Simulation summary

[DFT (r2SCAN)] LaIr2Ge2 in I4/mmm: unit cell volume = 187.3 Å³, number of atoms in the cell = 10
[PET-OMAD-S (machine-learned potential)] tetragonal AgInGa₄S₄Se₄ in P-42m: unit cell volume (14 atoms) = 325.9 Å³
[DFT (r2SCAN)] trigonal ScMgB in P-3m1: unit cell volume = 100.1 Å³, number of formula units Z = 2, volume per atom = 16.68 Å³
[r2SCANh] tetragonal IrO₂ in P4₂/mnm: unit cell volume = 63.36 Å³, number of formula units Z = 2, volume per atom = 10.56 Å³
[DFT (r2SCAN)] cubic SrO₂ in Pa-3: unit cell volume (12 atoms) = 190.6 Å³
[MACE-MPA-0 (machine-learned potential)] orthorhombic InGa₃As₃Sb in Amm2: unit cell volume (16 atoms) = 427.1 Å³
[DFT-PBEsol] orthorhombic Mg₆Zr₃Sc₅ in Amm2: unit cell volume (Z = 2) = 634.0 Å³, volume per atom = 22.64 Å³
[DFT (r2SCAN)] monoclinic CaSn₂ in P2₁/m: unit cell volume = 166.5 Å³, number of atoms in the cell = 6, volume per atom = 27.75 Å³
[DFT (r2SCAN)] monoclinic LiLa(CN₂)₂ in P2₁/m: unit cell volume (16 atoms) = 204.5 Å³, volume per atom = 12.78 Å³
[DFT (r2SCAN)] monoclinic VSiO₃ in C2/c (remark: not the ground state): unit cell volume = 423.0 Å³, number of atoms in the cell = 40
[DFT-PBE] tetragonal BeZnS₂ in P-4m2: unit cell volume (4 atoms) = 68.79 Å³, volume per atom = 17.20 Å³
[r2SCAN+rVV10] monoclinic Rb₃La₂YSe₆ in C2/m: unit cell volume = 779.5 Å³, number of atoms in the cell = 24, volume per atom = 32.48 Å³